marcasite-type FeP$_2$ by HSE06 hybrid DFT => calculated band-gap energy 1.57 eV [experimental value: band gap = 0.37 eV]
Ni9Zn2Sn [P4/mmm] by r2SCAN meta-GGA => magnetic moment per atom 0.28 μB per atom
CoNiCuAl$_2$ [P3m1], +4.5% shear strain between [0001] and [1-100] by r2SCAN meta-GGA => electronic density of states near the Fermi level (within about 0.2 eV) 0.538 states/eV per atom, elastic strain energy 4.335 meV/atom, σ$_{shear}$ 2.408 GPa
MgNiGe$_2$O$_6$ [C2/c], at 600 K by r2SCAN+U => 50% thermal conductivity accumulation frequency at 100 nm grain size 75 cm^-1, 90% thermal conductivity accumulation frequency at 100 nm grain size 229 cm^-1
defect chalcopyrite ZnAl$_2$Se$_4$, Ni atom occupying a Zn lattice site by r2SCAN with HSE06 band edges => donor level (1+/0) above E$_v$ 0.46 eV, donor level (1+/0) below E$_c$ 2.84 eV, acceptor level (0/1−) above E$_v$ 2.14 eV, acceptor level (0/1−) below E$_c$ 1.16 eV
Au$_5$Cu$_4$ [I4/mmm] by EAM (force field) (remark: doubtful: it relaxed to a cell whose proportions differ from the given one's by over 8%) => arithmetic mean of the Voigt and Reuss shear moduli 34.52 GPa, Young's modulus (Voigt–Reuss–Hill average) 95.80 GPa, elastic modulus C$_{11}$ 205.1 GPa, elastic modulus C$_{12}$ 96.15 GPa, elastic modulus C$_{13}$ 130.3 GPa, elastic modulus C$_{33}$ 157.8 GPa
NiTe [R3m], on the lattice of PdTe by PBEsol+DMFT => largest screened d-shell local moment in the paramagnetic phase 0.127 μB, maximum instantaneous local moment of a d shell 1.012 μB, m*/m$_{band}$ 1.459
CsTl$_2$CdCl$_5$ [I4/mcm] by r2SCAN+rVV10 => square root of the c-axis mean-square displacement (MSD) of Cl at 298 K 0.172 Å, rms thermal displacement of Cl atoms normal to the c axis at 298 K 0.179 Å
Ti$_5$Ru$_4$Rh [P4/mmm] by r2SCAN meta-GGA => ħω_p,a 4.2 eV, Drude plasma energy ħω_p in the c direction 3.4 eV
C$_6$H$_{10}$N$_4$O [P$\bar{1}$], at 1 GPa by HSE06+BSE => ground-state direct-exciton binding energy 2.748 eV, E$_{opt}$ (first bright exciton) 3.708 eV
CaPt$_6$B$_4$ [P$\bar{3}$m1] by r2SCAN meta-GGA => formation enthalpy -0.45 eV atom⁻¹
NiSi$_2$P$_3$ [Imm2] by DFT (PBEsol) => lowest ω$_{opt}$(Γ) (< 0 if imaginary) 130.9 cm^-1
Na2BeSiO4 [P21/c], Al on Si's site, in the growth that favours it most by r2SCAN with HSE06 band edges (remark: further charges may be stable) => defect formation energy E^f for a mid-gap Fermi level 0.20 eV
Sn(SCN)F [Pnma] by r2SCAN+rVV10 => V$_{zz}$(F) -6.77 ×10²¹ V/m², EFG asymmetry (F) 0.27
MgInAl$_2$AsSe$_4$ [P1], N atom occupying a Se lattice site by the study of a defect (r2SCAN+rVV10, against HSE06's band edges, with one trapped carrier's self-interaction removed) => formation energy of the defect with the Fermi level at mid-gap, under growth conditions that favour it 2.25 eV
RuC$_4$O$_4$ [Ibam], O vacancy, site 8j at 0.09 0.4 0 by DD-RSH-CAM => acceptor level (0/1−) above E$_v$ 1.81 eV, acceptor level (0/1−) below E$_c$ 2.50 eV, double acceptor level (1−/2−) above E$_v$ 2.40 eV, double acceptor level (1−/2−) below E$_c$ 1.91 eV
SrIrO$_3$ [Cmcm] by r2SCAN meta-GGA => Sr-4d N(E$_F$) per eV per Sr atom 0.015, Ir-5d N(E$_F$) per eV per Ir atom 0.80, O-2p N(E$_F$) per eV per O atom 0.17
(110) MgCN$_2$ surface [I$\bar{4}$2d], 15.8 Å film by MS1 (remark: doubtful: it includes the strain energy of another functional's geometry) => surface energy 0.40 J/m²
Ba2ZnWO6 [Fm-3m], (111) surface, ending in half a plane of Zn over BaO3, from the bulk band edges by r2SCAN meta-GGA => CBM depth below vacuum 1.36 eV
KBaSbO$_4$ [I4mm] by HSE06 hybrid DFT => calculated band-gap energy 3.82 eV
Sr$_2$CaNBi [P4/mmm] by revPBE0 => calculated band-gap energy 1.29 eV
MnCu$_4$Au [Cmmm] by r2SCAN meta-GGA => Mn-projected spin moment magnitude from a calculation with spin-orbit coupling 4.06 μB
tetradymite (Bi2Te2S) [R-3m], Te 3d5/2 core level by HSE06 hybrid DFT => core-level binding energy referenced to the VBM 568.96 eV
Bi2Sb2S3 [R-3m], at 300 K by r2SCAN+rVV10 => lattice thermal conductivity κ$_L$ 2.4 W m⁻¹ K⁻¹, phonon thermal conductivity of the isotopically pure crystal 2.4 W m⁻¹ K⁻¹, lattice thermal conductivity κ$_L$ for 100 nm grains 1.9 W m⁻¹ K⁻¹, lattice thermal diffusivity 1.7 mm²/s, C$_V$ per unit volume 1.43 MJ/(m³ K), heat-capacity-weighted anharmonic phonon linewidth as a percentage of frequency 3.5
Mg$_4$Ag$_3$Au [R$\bar{3}$m] by r2SCAN meta-GGA => imaginary part of the dielectric constant due to interband transitions at 3 eV 3.4, imaginary part of the dielectric constant due to interband transitions at 5 eV 3.0
BaB$_2$Se$_4$ [I4/m] by r2SCAN meta-GGA => B–Se nearest-neighbor distance 2.07 Å, Ba–Se nearest-neighbor distance 3.33 Å
Nb3Ir2NiZnAl2 [Amm2] by HSE12s => cell volume per atom 14.9 Å3/atom
Ag$_2$CO$_3$ [P2$_1$/m], at 12 GPa by DFT (PBEsol) => bulk modulus K 143 GPa
Ti$_4$TaCo$_5$ [P4/mmm] by r2SCAN meta-GGA => modulus of rigidity (G) 87.4 GPa, modulus of elasticity in tension 224 GPa, transverse contraction ratio 0.28, theoretical density 8.16 g/cm^3, incompressibility K 170 GPa, universal anisotropy index A^U 0.02
Sr$_2$CeMgS$_5$ [Cmc2$_1$] by r2SCAN meta-GGA => Mg–S nearest-neighbor distance 2.38 Å, Ce–S nearest-neighbor distance 2.70 Å, Sr–S nearest-neighbor distance 2.96 Å
C3NbTiW2 [Cm, No. 8], 1/1 SL by r2SCAN meta-GGA => cell volume per atom 11.6 Å3/atom
InSn$_2$Bi [P4/mmm] by r2SCAN+rVV10 => bulk modulus K 50 GPa